When Fe3MoSi2 (space group P4/mmm, no. 123) (+1.6% uniaxial strain along [001], other dimensions held) is calculated with HISS (remark: without LO-TO splitting), the highest-frequency Γ mode without LO–TO splitting is 480 cm-1. When nickel monoboride (NiB) (space group Cmcm, no. 63) is calculated with DFT (PBEsol), the E_form is -0.30 eV per atom. In experiments on it, the formation enthalpy is -46.4 kJ/mol (orthorhombic, 298 K). When VLi2OF4 (space group Cc, no. 9) is calculated with r2SCAN+U, the nearest-neighbour V–O distance is 1.65 Å, the nearest-neighbour Li–F distance is 1.87 Å and the nearest-neighbour V–F distance is 1.88 Å. When ZrO5Se (space group C2/c, no. 15) is calculated with r2SCAN meta-GGA, the energy above the convex hull is 65 meV per atom, the cohesive energy (E_coh) is 5.09 eV per atom and the density is 4.00 g/cm3. We ran r2SCAN meta-GGA on TiNi9In2 (space group P4/mmm) and found that its ⟨V_Bader⟩(Ti) is 8.9 Å^3, its ⟨V_Bader⟩(Ni) is 12.2 Å^3 and its ⟨V_Bader⟩(In) is 14.0 Å^3. When SnGe2SeTe2 (space group P-3m1, no. 164) (+3% biaxial strain in the (11-20) plane, other dimensions held) is calculated with PET-MAD-S 1.6 (machine-learned potential), the strain energy E_s is 15.62 meV per atom and the average of the two in-plane principal stresses (tension taken as positive) is 2.870 GPa. When Sc2Mn2Fe15 (space group R-3m) is calculated with r2SCAN meta-GGA, the magnetization M is 2.34 μB/atom. We ran HSE06 hybrid DFT on the random-alloy phase of NixZn1−xTiO3 (x = 0.125) (space group R-3, no. 148) and found that its calculated E_g is 4.44 eV. We ran r2SCAN+rVV10 on RhY6Te2 (space group P-62m, no. 189) and found that its DOS(E_F) is 0.78 per eV per atom. When C18S2F10 (space group P-1) is calculated with r2SCAN+rVV10, the effective electron mass at 10° to the [1−10] direction is 1.4 m0, the effective electron mass at 11° to the [110] direction is 3.3 m0 and the conduction-band effective mass normal to the (001) plane is 40 m0. We ran r2SCAN with HSE06 band edges on La on Ag's site in La3AgSiS7 (space group P63) (in the growth that favours it most) (remark: further charges may be stable) and found that its defect formation energy with E_F halfway between the VBM and CBM is 1.62 eV. We ran r2SCAN meta-GGA on Sc2PtMgO6 (space group R-3, no. 148) (at 600 K) and found that its κ_lat (a axis) is 5.7 W/m·K, its lattice thermal conductivity along the b axis is 5.7 W/m·K and its phonon thermal conductivity parallel to c is 6.4 W/m·K. When Rh3Se8 (space group R-3, no. 148) is calculated with r2SCAN meta-GGA, the E_form is -0.46 eV per atom. When Pt2MgYGe2 (space group P-3m1, no. 164) is calculated with r2SCAN meta-GGA, the number of electrons in occupied 4d states per Y atom is 2.0, the centroid of the occupied Y 4d PDOS (E_F = 0) is -2.84 eV, the number of electrons in occupied 5d states per Pt atom is 9.1, the centroid of the occupied Pt 5d PDOS (E_F = 0) is -3.81 eV, the number of electrons in occupied 4s states per Ge atom is 1.5 and the centroid of the occupied Ge 4s PDOS (E_F = 0) is -9.38 eV. We ran r2SCAN+rVV10 on CuKTe (space group P63/mmc, no. 194) (at 300 K) and found that its κ_lat (a axis) is 4.0 W/m·K, its lattice thermal conductivity along the b axis is 4.0 W/m·K and its phonon thermal conductivity parallel to c is 1.3 W/m·K. When a neutral Se vacancy defect (site 1 of 4) in PtSnSe4 (space group P-3m1, no. 164) (48-atom cell, from the pure elements) is calculated with SevenNet-0+D3(BJ) (machine-learned potential), the formation energy E_f is 0.95 eV. We ran r2SCAN+rVV10 on In2Mg3Se6 (space group R3, no. 146) and found that its number of electrons in occupied 5s states per In atom is 1.0, its occupied In 5s band center relative to the valence band maximum is -5.97 eV, its number of electrons in occupied 5p states per In atom is 1.6, its number of electrons in occupied 4p states per Se atom is 5.0 and its occupied Se 4p band center relative to the valence band maximum is -2.00 eV. When half-Heusler SnPtZr (temperature: 300, bands: hse06, carriers: holes, doping: 19) is calculated with strained cells' stresses (r2SCAN), the longitudinal modulus M passed to AMSET is 240 GPa. When RhCoLa4 (space group C2/m, no. 12) is calculated with r2SCAN meta-GGA, the magnetization is 0.037 T. We ran r2SCAN meta-GGA on Pt3Ni2Co3 (space group Immm, no. 71) and found that its magnetization is 1.00 T and its spin polarization ratio at the Fermi level is -68 %. When InAuBa3 (space group Fmmm, no. 69) is calculated with r2SCAN meta-GGA, the elastic shear modulus is 11.0 GPa, the Young's modulus of elasticity is 28.8 GPa, the transverse contraction ratio is 0.31, the density is 6.28 g/cm3, the K is 25.1 GPa and the A_U is 0.61. When S vacancy in MgZnSeS (space group R3m) (in the growth that favours it most) is calculated with r2SCAN with HSE06 band edges (remark: further charges may be stable), the defect formation energy with E_F halfway between the VBM and CBM is 2.22 eV. We ran r2SCAN meta-GGA on IrHoGe (space group Pnma, no. 62) and found that its Ho-5d N(E_F) per eV per Ho atom is 0.33, its Ir-5d N(E_F) per eV per Ir atom is 0.30, its Ge-4s N(E_F) per eV per Ge atom is 0.026 and its Ge-4p N(E_F) per eV per Ge atom is 0.20. When ordered Cs0.75Na0.25Pb (space group Cmcm, no. 63) (at 300 K) is calculated with r2SCAN meta-GGA, the κ_lat (a axis) is 0.19 W/m·K, the lattice thermal conductivity along the b axis is 0.16 W/m·K and the phonon thermal conductivity parallel to c is 0.19 W/m·K.